DFT-PBEsol run on rhombohedral Si2CGe [R3m] finished: density of states within about 0.2 eV of the Fermi level = 0.193 states/eV per atom